SbOF in P2$_{1}$/m, No. 11 by derived from diffusion Monte Carlo on cohesion (with LDA's fixed nodes, against r2SCAN+rVV10) => downward DMC correction to the cohesive energy 0.16 eV/atom